r2SCAN+rVV10 gives amorphous (La₂O₃)₀.₅₃₈(HfO₂)₀.₄₆₂ (remark: a learned potential made the glass) a Cahill minimum lattice thermal conductivity at 300 K of 0.72 W m-1 K-1, a high-temperature amorphous limit of thermal conductivity (Cahill–Pohl) of 0.78 W m-1 K-1, a speed of sound (longitudinal) of 4.33 km/s and a transverse acoustic velocity of 2.21 km/s. r2SCAN+rVV10 predicts that amorphous (SiO₂)₀.₈₆₄(La₂O₃)₀.₁₃₆ (remark: a learned potential made the glass) has a Cahill minimum lattice thermal conductivity at 300 K of 0.88 W m-1 K-1, a high-temperature amorphous limit of thermal conductivity (Cahill–Pohl) of 0.97 W m-1 K-1, a speed of sound (longitudinal) of 4.88 km/s and a transverse acoustic velocity of 2.76 km/s.